DFT results

ordered Sr$_{0.75}$Ca$_{0.25}$SnO$_{3}$ [Pm] was studied in r2SCAN, where its calculated minimum direct band gap equals 2.84 eV and its calculated band gap in the presence of spin-orbit coupling equals 2.77 eV.
F-43m CdSe(110) on Cmc21 K2Se3(100) was studied in r2SCAN+rVV10, where its work of separation equals 0.554 J/m2, its shortest nearest-neighbor distance across the interface equals 2.69 Å and its interfacial dipole shift equals 0.584 eV.
Within r2SCAN with spin–orbit coupling, positive charge carriers (holes) in BiZrO$_{4}$ (bismuth zirconium oxide) [P$\bar{1}$] (remark: The undoped crystal's own electrons and holes change the coefficient by 10 μV/K or more up to 10¹⁸ per cm³ at 900 K, and the second set's often at heavier doping and lower temperature too. Those values hang on the gap, and on giving electrons and holes the same relaxation time. r2SCAN usually makes a gap too narrow. HSE06 gives these bands a gap of 2.26 eV) is found to have a thermoelectric power (TEP) at 600 K with doping of 1e+18 per cubic centimetre of 768 uV/K, a thermoelectric power (TEP) at 600 K with doping of 1e+19 per cubic centimetre of 570 uV/K, a thermoelectric power (TEP) at 600 K with doping of 1e+20 per cubic centimetre of 371 uV/K and a thermoelectric power (TEP) at 600 K with doping of 1e+21 per cubic centimetre of 172 uV/K.
Within r2SCAN+rVV10, AlSe (aluminum selenide) [R$\bar{3}$m] is found to have a formation energy of -0.8 eV atom⁻¹.
YGeTaO$_{6}$ [P4$_{2}$nm] was studied in OFR2, where its orientationally averaged effective hole mass (harmonic average) equals 2.387 mₑ.
Within r2SCAN, Ca2Pd2Pt2As3 [I-4m2] (remark: metallic, and in good metals electrons carry most of the heat) is found to have a B/G of 3.55, a speed of sound (longitudinal) of 4.21 km s⁻¹, a shear sound velocity of 1.90 km s⁻¹, a v$_{m}$ of 2.15 km s⁻¹, a characteristic Debye temperature Θ of 237 K and a minimum lattice thermal conductivity of 0.61 W/mK.
MgZn2S3 [Cmc21] (gap: G0W0, wavelength: 589, thickness: 500) was studied in G0W0 from r2SCAN, where its calculated target G0W0 bandgap for the scissors-shifted spectrum equals 4.38 eV.
Ba2Pd4CuSn3 [P-4m2] was studied in r2SCAN, where its DOS(E$_{F}$) equals 0.51 per eV per atom.
Sc2RuCo3 [R-3m] was studied in HISS (remark: doubtful), where its atomic volume equals 16 Å³ per atom.
Within r2SCAN, Y$_{2}$PdGe$_{3}$ (yttrium palladium germanide) [Fmmm] is found to have a 4p-projected electron count per Ge site in the occupied bands of 3.0 and a band center ε_4p − E$_{F}$ of occupied Ge states of -3.54 eV.
Li$_{2}$NpSnCl$_{8}$ (lithium neptunium tin chloride) [P$\bar{1}$] was studied in r2SCAN+rVV10 shifted to the HSE06 gap, where its index of refraction at 589 nm along a principal axis tilted 29° from b equals 1.85, its n(589 nm) at 31° from the a axis equals 1.96 and its n at 589 nm along the indicatrix axis 6° from the crystallographic c axis equals 2.05.
Within r2SCAN+rVV10, a-Sb$_{0.34}$Te$_{0.34}$Ge$_{0.32}$ (remark: a learned potential made the glass; this method failed its lab check; its conductivities tend to be low) is found to have a thermal conductivity (Allen-Feldman, 300 K) of 0.158 W/mK and a thermal diffusivity κ/(ρc) at 300 K of 0.123 mm²/s.
SrCaHf$_{3}$O$_{8}$ (strontium calcium hafnium oxide) [Cm] was studied in r2SCAN+D3(BJ)-ATM, where its mean electronic dielectric constant ε$_{∞}$ equals 3.571 and its directionally averaged long-wavelength refractive index equals 1.890.
Within PBEsol, CsRb$_{2}$Au$_{3}$As$_{2}$ (cesium rubidium gold arsenide) [R$\bar{3}$m] (remark: doubtful) is found to have a mean electronic dielectric constant ε$_{∞}$ of 8.420 and a directionally averaged long-wavelength refractive index of 2.902.
Within r2SCAN, Li6AsS5I [Cc] is found to have a VB1–VB2 splitting of 0.00 eV.
a-B$_{0.55}$Mg$_{0.29}$Ca$_{0.16}$O$_{x}$ was studied in r2SCAN+rVV10 (remark: a learned potential made the glass), where its density equals 2.653 g/cm3, its modulus of elasticity in tension equals 76.260 GPa, its ⟨CN_cation⟩ equals 4.298, its avg. bond length equals 1.874 Å and its formation energy equals -2.827 eV atom⁻¹.